| Compound | Space group | Theory | Energy width ΔE of the hyperbolic window [eV] | Mean interband ε″ (800–2500 nm) |
|---|---|---|---|---|
| intermetallic Ba3Mg2Zn4 | C2/m, no. 12 | r2SCAN meta-GGA | 0.00 | 44 |
| intermetallic TiFePd4 | Cmmm, no. 65 | r2SCAN meta-GGA | 0.00 | 35 |
| Rh5ZnIn4 | P4/mmm | r2SCAN meta-GGA | 0.00 | 23 |
| intermetallic SrCa2YAu4 | R-3m, no. 166 | r2SCAN meta-GGA | 0.00 | 24 |
| EuZn5 | P6/mmm | r2SCAN meta-GGA | 0.00 | 38 |
| Y8NSe3S4 | R-3m | r2SCAN meta-GGA | 0.00 | 29 |
| CaY2Si6 (calcium yttrium silicide) | P6/mmm, no. 191 | r2SCAN meta-GGA | 0.00 | 46 |
| La5ZnGa4 | P4/mmm | r2SCAN meta-GGA | 0.00 | 37 |
| intermetallic NbPdGa | P63/mmc, no. 194 | r2SCAN meta-GGA | 0.00 | 33 |
| Sc5As4Te | Immm, no. 71 | r2SCAN meta-GGA | 0.00 | 6.6 |
| Th2Ge (thorium germanide) | I4/mcm, no. 140 | r2SCAN meta-GGA | 0.00 | 50 |
| Y4Pt3Zn | Pmm2 | r2SCAN meta-GGA | 0.00 | 42 |
| intermetallic Mg3In4Bi | C2/m, no. 12 | r2SCAN meta-GGA | 0.00 | 69 |
| intermetallic Zn8Al | I4/mmm, no. 139 | r2SCAN meta-GGA | 0.34 | 33 |
| intermetallic Rh4Pd | Immm, no. 71 | r2SCAN meta-GGA | 0.00 | 82 |
| SrMg2Pd | Cmcm | r2SCAN meta-GGA | 0.00 | 34 |